First-principles data

ordered W<sub>0.5</sub>Mo<sub>0.5</sub>S<sub>0.5</sub>Se<sub>1.5</sub> (space group P3m1), +0.8% uniaxial strain along [11-20] by GFN1-xTB (tight binding) => E<sub>strain</sub> 0.566 meV per atom, longitudinal stress in uniaxial tension (+) or compression (−) 1.189 GPa
MgZn<sub>2</sub>O<sub>3</sub> (space group I4/mmm), -2.25% uniaxial strain along [001], other dimensions held by PET-OMat-S (machine-learned potential) => E<sub>strain</sub> 4.000 meV per atom, longitudinal stress in uniaxial tension (+) or compression (−) -5.943 GPa